Calculated properties

Q: What does r2SCAN give for CuNNiSr2 [P4/mmm, tetragonal]?
A: The imaginary part of the interband dielectric function at 3 eV is 7.5 and the imaginary part of the interband dielectric function at 5 eV is 3.1.

Q: What does r2SCAN give for Ca2Ga4Ni3Rh [P-4m2, tetragonal]?
A: The imaginary part of the interband dielectric function at 0.5 eV is 103, the imaginary part of the interband dielectric function at 0.75 eV is 62, the imaginary part of the interband dielectric function at 1 eV is 38, the imaginary part of the interband dielectric function at 1.25 eV is 30, the imaginary part of the interband dielectric function at 1.5 eV is 24 and the imaginary part of the interband dielectric function at 2 eV is 15.

Task: estimate the r2SCAN result for Mg2PdAl6 [P-3m1].
Answer: imaginary part of the interband dielectric function at 0.5 eV 86, imaginary part of the interband dielectric function at 0.75 eV 67, imaginary part of the interband dielectric function at 1 eV 63, imaginary part of the interband dielectric function at 1.25 eV 44, imaginary part of the interband dielectric function at 1.5 eV 40 and imaginary part of the interband dielectric function at 2 eV 28

Task: estimate the r2SCAN result for NiIrGa2 [P4/mmm].
Answer: imaginary part of the interband dielectric function at 0.5 eV 59, imaginary part of the interband dielectric function at 0.75 eV 20, imaginary part of the interband dielectric function at 1 eV 18, imaginary part of the interband dielectric function at 1.25 eV 28, imaginary part of the interband dielectric function at 1.5 eV 24 and imaginary part of the interband dielectric function at 2 eV 12

Task: estimate the r2SCAN result for Mg4Rh4Y3 [Immm, orthorhombic].
Answer: imaginary part of the interband dielectric function at 3 eV 11 and imaginary part of the interband dielectric function at 5 eV 4.9

Q: What does r2SCAN give for B7CoTa3 [Cmcm, orthorhombic]?
A: The imaginary part of the interband dielectric function at 3 eV is 14 and the imaginary part of the interband dielectric function at 5 eV is 10.

Q: What does r²SCAN+rVV10 give for BaLa3S4 [P63/mmc]?
A: The imaginary part of the interband dielectric function at 3 eV is 1.9 and the imaginary part of the interband dielectric function at 5 eV is 4.3.

Q: What does r2SCAN give for Mo4W3 [I4/mmm, tetragonal]?
A: The imaginary part of the interband dielectric function at 0.5 eV is 28, the imaginary part of the interband dielectric function at 0.75 eV is 24, the imaginary part of the interband dielectric function at 1 eV is 21, the imaginary part of the interband dielectric function at 1.25 eV is 18, the imaginary part of the interband dielectric function at 1.5 eV is 20 and the imaginary part of the interband dielectric function at 2 eV is 30.

Q: What does r2SCAN give for SrRh2Ga2 [Fddd]?
A: The imaginary part of the interband dielectric function at 0.5 eV is 80, the imaginary part of the interband dielectric function at 0.75 eV is 46, the imaginary part of the interband dielectric function at 1 eV is 27, the imaginary part of the interband dielectric function at 1.25 eV is 24, the imaginary part of the interband dielectric function at 1.5 eV is 27 and the imaginary part of the interband dielectric function at 2 eV is 16.

Task: estimate the r2SCAN result for RuVZr [Imma, orthorhombic].
Answer: imaginary part of the interband dielectric function at 0.5 eV 45, imaginary part of the interband dielectric function at 0.75 eV 50, imaginary part of the interband dielectric function at 1 eV 41, imaginary part of the interband dielectric function at 1.25 eV 45, imaginary part of the interband dielectric function at 1.5 eV 45 and imaginary part of the interband dielectric function at 2 eV 36

Q: What does r2SCAN give for Ca2CuSr [Cmcm, orthorhombic]?
A: The imaginary part of the interband dielectric function at 0.5 eV is 70, the imaginary part of the interband dielectric function at 0.75 eV is 47, the imaginary part of the interband dielectric function at 1 eV is 24, the imaginary part of the interband dielectric function at 1.25 eV is 13, the imaginary part of the interband dielectric function at 1.5 eV is 10 and the imaginary part of the interband dielectric function at 2 eV is 5.6.

Task: estimate the r²SCAN+rVV10 result for Ag3Se4Ti [P-43m, cubic].
Answer: imaginary part of the interband dielectric function at 3 eV 7.9 and imaginary part of the interband dielectric function at 5 eV 3.0

Q: What does r2SCAN give for CSrZn [C2/m, monoclinic]?
A: The imaginary part of the interband dielectric function at 3 eV is 3.3 and the imaginary part of the interband dielectric function at 5 eV is 3.8.

Task: estimate the r2SCAN result for CaLaIr4Ga4 [P4/mmm].
Answer: imaginary part of the interband dielectric function at 0.5 eV 26, imaginary part of the interband dielectric function at 0.75 eV 18, imaginary part of the interband dielectric function at 1 eV 20, imaginary part of the interband dielectric function at 1.25 eV 33, imaginary part of the interband dielectric function at 1.5 eV 27 and imaginary part of the interband dielectric function at 2 eV 17

Task: estimate the r2SCAN result for NbRh2Sn [I4/mmm, tetragonal].
Answer: imaginary part of the interband dielectric function at 3 eV 24 and imaginary part of the interband dielectric function at 5 eV 10

Task: estimate the r2SCAN result for AuBaCuSn2 [I-4m2, tetragonal].
Answer: imaginary part of the interband dielectric function at 0.5 eV 34, imaginary part of the interband dielectric function at 0.75 eV 17, imaginary part of the interband dielectric function at 1 eV 12, imaginary part of the interband dielectric function at 1.25 eV 9.4, imaginary part of the interband dielectric function at 1.5 eV 11 and imaginary part of the interband dielectric function at 2 eV 15

Task: estimate the r2SCAN result for CuPdSr2 [P2_1/m, monoclinic].
Answer: imaginary part of the interband dielectric function at 3 eV 7.0 and imaginary part of the interband dielectric function at 5 eV 2.9

Task: estimate the r2SCAN result for Sc3CoAl3Sn2 [P-62m].
Answer: imaginary part of the interband dielectric function at 0.5 eV 12, imaginary part of the interband dielectric function at 0.75 eV 11, imaginary part of the interband dielectric function at 1 eV 15, imaginary part of the interband dielectric function at 1.25 eV 20, imaginary part of the interband dielectric function at 1.5 eV 29 and imaginary part of the interband dielectric function at 2 eV 20

Q: What does r2SCAN give for Hf3Ru2Zr [P4/mmm, tetragonal]?
A: The imaginary part of the interband dielectric function at 3 eV is 14 and the imaginary part of the interband dielectric function at 5 eV is 13.

Task: estimate the r²SCAN+rVV10 result for BaBiPd [P-6m2, hexagonal].
Answer: imaginary part of the interband dielectric function at 3 eV 5.1 and imaginary part of the interband dielectric function at 5 eV 5.1

Task: estimate the r²SCAN+rVV10 result for Sr3La3ScSe8 [R-3m].
Answer: imaginary part of the interband dielectric function at 0.5 eV 6.0, imaginary part of the interband dielectric function at 0.75 eV 1.7, imaginary part of the interband dielectric function at 1 eV 1.2, imaginary part of the interband dielectric function at 1.25 eV 0.56, imaginary part of the interband dielectric function at 1.5 eV 0.55 and imaginary part of the interband dielectric function at 2 eV 1.2

Q: What does r2SCAN give for Ca5Ga4In [P4/mmm, tetragonal]?
A: The imaginary part of the interband dielectric function at 3 eV is 8.9 and the imaginary part of the interband dielectric function at 5 eV is 4.1.

Q: What does r2SCAN give for Au2Bi [Fd-3m, cubic]?
A: The imaginary part of the interband dielectric function at 3 eV is 30 and the imaginary part of the interband dielectric function at 5 eV is 5.9.

Q: What does r2SCAN give for As2AuCa2Cu [P-6m2, hexagonal]?
A: The imaginary part of the interband dielectric function at 3 eV is 16 and the imaginary part of the interband dielectric function at 5 eV is 6.7.

Task: estimate the r2SCAN result for CePaN2 [R-3m].
Answer: imaginary part of the interband dielectric function at 0.5 eV 63, imaginary part of the interband dielectric function at 0.75 eV 29, imaginary part of the interband dielectric function at 1 eV 22, imaginary part of the interband dielectric function at 1.25 eV 17, imaginary part of the interband dielectric function at 1.5 eV 12 and imaginary part of the interband dielectric function at 2 eV 6.4

Q: What does r2SCAN give for CaB2C [P42/mbc]?
A: The imaginary part of the interband dielectric function at 3 eV is 4.4 and the imaginary part of the interband dielectric function at 5 eV is 3.6.

Task: estimate the r2SCAN result for Au (gold).
Answer: imaginary part of the interband dielectric function at 0.5 eV 0.00, imaginary part of the interband dielectric function at 0.75 eV 0.00, imaginary part of the interband dielectric function at 1 eV 0.00, imaginary part of the interband dielectric function at 1.25 eV 0.00 and imaginary part of the interband dielectric function at 1.5 eV 0.00

Task: estimate the r2SCAN result for Ca2ZnGe3 [P63/mmc].
Answer: imaginary part of the interband dielectric function at 3 eV 21 and imaginary part of the interband dielectric function at 5 eV 5.7

Q: What does r2SCAN give for As2Bi2PdPt7 [I4/mmm, tetragonal]?
A: The imaginary part of the interband dielectric function at 0.5 eV is 99, the imaginary part of the interband dielectric function at 0.75 eV is 53, the imaginary part of the interband dielectric function at 1 eV is 45, the imaginary part of the interband dielectric function at 1.25 eV is 43, the imaginary part of the interband dielectric function at 1.5 eV is 30 and the imaginary part of the interband dielectric function at 2 eV is 20.

Task: estimate the r2SCAN result for Mg2ZnIn [P4/mmm].
Answer: imaginary part of the interband dielectric function at 0.5 eV 29, imaginary part of the interband dielectric function at 0.75 eV 12, imaginary part of the interband dielectric function at 1 eV 11, imaginary part of the interband dielectric function at 1.25 eV 33, imaginary part of the interband dielectric function at 1.5 eV 17 and imaginary part of the interband dielectric function at 2 eV 22

Task: estimate the r2SCAN result for Ni2CuAl2 [C2/c].
Answer: imaginary part of the interband dielectric function at 3 eV 13 and imaginary part of the interband dielectric function at 5 eV 10

Task: estimate the r2SCAN result for Al2SiSnY2 [Amm2, orthorhombic].
Answer: imaginary part of the interband dielectric function at 3 eV 19 and imaginary part of the interband dielectric function at 5 eV 8.2